Compound; Space group; System; Theory; Result
Y₈GeP₃Se₄; R-3m, rhombohedral; -; r2SCAN meta-GGA; "field gradient Vzz (Ge) 0.47 ×10²¹ V/m²; field gradient's asymmetry (Ge) 0.00; quadrupole coupling size (Ge) 2.22 MHz; highest NQR line (Ge) 0.370 MHz; field gradient Vzz (P) 0.53 ×10²¹ V/m²; field gradient's asymmetry (P) 0.90"
Rh(SO₄)F; P-1, triclinic; calculated at 600 K; r2SCAN meta-GGA; "frequency below which heat is carried in 100 nm grains (50%) 71 cm-1; frequency below which heat is carried in 100 nm grains (90%) 312 cm-1"
Pa₃UN₇; Cmcm, orthorhombic; -; r²SCAN shifted to the HSE06 gap; "refractive index at 589 nm (along a) 3.33; refractive index at 589 nm (along b) 3.31; refractive index at 589 nm (along c) 3.31"
PdCu₄Au; P2₁/m, monoclinic; -; r2SCAN meta-GGA; "permittivity at 633 nm (ε1) -11; permittivity at 633 nm (ε2) 13"
C15 ZrW₂; -; -; r2SCAN meta-GGA; strongest Raman line 205 cm-1
Sr₄SnO₆; R-3c, rhombohedral; -; r2SCAN meta-GGA; formation energy -2.77 eV per atom
HgBeSe2; I-42d; Se vacancy; HSE06 hybrid DFT; "transition level above valence band (+2/0) 0.92 eV; transition level below conduction band (+2/0) 0.94 eV"
MnNiRh₄Ga₂; P4/mmm, tetragonal; -; r2SCAN meta-GGA; "quadrupole coupling size (Ni) 2.54 MHz; highest NQR line (Ni) 1.27 MHz; field gradient Vzz (Rh) -1.22 ×10²¹ V/m²; field gradient's asymmetry (Rh) 0.90"